{"compound": "orthorhombic SiSe2", "space_group": "Ibam", "method": "r2SCAN+rVV10", "electron DOS effective mass [m_e]": 0.75, "NC (300 K) [cm^-3]": 1.6e+19, "energy difference between the first and second conduction bands [eV]": 1.47, "valence-band hole effective mass [m_e]": 1.5, "density of states effective mass of holes [m_e]": 2.4, "Nv at 300 K [cm^-3]": 9.4e+19}
{"compound": "Ag2 Cd1 F6 Tl2", "space_group": "C2/m", "method": "DFT (r2SCAN)", "electron DOS effective mass [m_e]": 1.7, "NC (300 K) [cm^-3]": 5.4e+19, "energy difference between the first and second conduction bands [eV]": 0.59, "valence-band hole effective mass [m_e]": 2.0, "density of states effective mass of holes [m_e]": 4.5, "Nv at 300 K [cm^-3]": 2.4e+20}
{"compound": "ZnSnTeO6", "space_group": "P-31c", "method": "DFT (r2SCAN)", "electron DOS effective mass [m_e]": 0.23, "NC (300 K) [cm^-3]": 2.8e+18, "energy difference between the first and second conduction bands [eV]": 2.69, "valence-band hole effective mass [m_e]": 2.6, "density of states effective mass of holes [m_e]": 4.9, "Nv at 300 K [cm^-3]": 2.7e+20}
{"compound": "Ag2 K2 S4 Si1", "space_group": "Fddd", "method": "DFT (r2SCAN)", "electron DOS effective mass [m_e]": 0.34, "NC (300 K) [cm^-3]": 4.9e+18, "energy difference between the first and second conduction bands [eV]": 0.55, "valence-band hole effective mass [m_e]": 1.2, "density of states effective mass of holes [m_e]": 1.8, "Nv at 300 K [cm^-3]": 6.2e+19}
{"compound": "Ho(OH)3", "space_group": "P63/m", "method": "DFT (r2SCAN)", "electron DOS effective mass [m_e]": 0.57, "NC (300 K) [cm^-3]": 1.1e+19, "energy difference between the first and second conduction bands [eV]": 1.90, "valence-band hole effective mass [m_e]": 1.2, "density of states effective mass of holes [m_e]": 1.4, "Nv at 300 K [cm^-3]": 4.2e+19}
{"compound": "La2 Mn1 Ni1 O6", "space_group": "Fm-3m", "method": "r2SCAN+U", "electron DOS effective mass [m_e]": 1.1, "NC (300 K) [cm^-3]": 3e+19, "energy offset of the next same-spin conduction band [eV]": 1.73, "energy separation to the opposite-spin conduction band minimum [eV]": 1.18, "valence-band hole effective mass [m_e]": 0.64, "density of states effective mass of holes [m_e]": 4.4}
{"compound": "C19H16N2O2", "space_group": "P-1", "method": "r2SCAN+rVV10", "electron DOS effective mass [m_e]": 11, "NC (300 K) [cm^-3]": 8.6e+20, "energy difference between the first and second conduction bands [eV]": 0.03, "valence-band hole effective mass [m_e]": 28, "density of states effective mass of holes [m_e]": 13, "Nv at 300 K [cm^-3]": 1.2e+21}
{"compound": "Ca1 Cu1 Sb1 Se3", "space_group": "P2_1/m", "method": "DFT (r2SCAN)", "electron DOS effective mass [m_e]": 0.81, "NC (300 K) [cm^-3]": 1.8e+19, "energy difference between the first and second conduction bands [eV]": 0.37, "valence-band hole effective mass [m_e]": 1.2, "density of states effective mass of holes [m_e]": 4.8, "Nv at 300 K [cm^-3]": 2.6e+20}
{"compound": "Ag1 Ca2 Ir1 O6", "space_group": "P1", "method": "DFT (r2SCAN)", "electron DOS effective mass [m_e]": 3.4, "NC (300 K) [cm^-3]": 1.6e+20, "energy offset of the next same-spin conduction band [eV]": 0.23, "valence-band hole effective mass [m_e]": 2.8, "density of states effective mass of holes [m_e]": 2.9, "Nv at 300 K [cm^-3]": 1.2e+20}
{"compound": "Li2 O3 Si1", "space_group": "Cmc2_1", "method": "DFT (r2SCAN)", "electron DOS effective mass [m_e]": 0.56, "NC (300 K) [cm^-3]": 1.1e+19, "energy difference between the first and second conduction bands [eV]": 3.42, "valence-band hole effective mass [m_e]": 2.7, "density of states effective mass of holes [m_e]": 4.8, "Nv at 300 K [cm^-3]": 2.6e+20}
{"compound": "Nb3TeI4Cl3", "space_group": "P3m1", "method": "r2SCAN+rVV10", "electron DOS effective mass [m_e]": 5.8, "NC (300 K) [cm^-3]": 3.5e+20, "energy difference between the first and second conduction bands [eV]": 0.63, "valence-band hole effective mass [m_e]": 9.4, "density of states effective mass of holes [m_e]": 16, "Nv at 300 K [cm^-3]": 1.6e+21}
{"compound": "BaCrO4", "space_group": "I41/a", "method": "DFT (r2SCAN)", "electron DOS effective mass [m_e]": 5.0, "NC (300 K) [cm^-3]": 2.8e+20, "energy difference between the first and second conduction bands [eV]": 0.01, "valence-band hole effective mass [m_e]": 3.4, "density of states effective mass of holes [m_e]": 7.3, "Nv at 300 K [cm^-3]": 4.9e+20}